Computed values

Task: estimate the r2SCAN result for Au8In2Ge (Immm).
Answer: partial DOS of Au 5d states at EF per eV and Au atom 0.10, partial DOS of In 5s states at EF per eV and In atom 0.13, partial DOS of In 5p states at EF per eV and In atom 0.36, partial DOS of Ge 4s states at EF per eV and Ge atom 0.095 and partial DOS of Ge 4p states at EF per eV and Ge atom 0.59

Task: estimate the r2SCAN result for Y5HfAs6 (C2/m).
Answer: partial DOS of Y 4d states at EF per eV and Y atom 0.24, partial DOS of Hf 5d states at EF per eV and Hf atom 0.39, partial DOS of As 4s states at EF per eV and As atom 0.001 and partial DOS of As 4p states at EF per eV and As atom 0.062

Task: estimate the r2SCAN result for Nb4CuC2S (#187).
Answer: partial DOS of Nb 4d states at EF per eV and Nb atom 0.42, partial DOS of Cu 3d states at EF per eV and Cu atom 0.094, partial DOS of C 2p states at EF per eV and C atom 0.049 and partial DOS of S 3p states at EF per eV and S atom 0.079

Q: What does r2SCAN give for Cu2AuGeSe4 (I-42m)?
A: The partial DOS of Cu 3d states at EF per eV and Cu atom is 0.64, the partial DOS of Au 5d states at EF per eV and Au atom is 0.57, the partial DOS of Ge 4s states at EF per eV and Ge atom is 0.013, the partial DOS of Ge 4p states at EF per eV and Ge atom is 0.062 and the partial DOS of Se 4p states at EF per eV and Se atom is 0.71.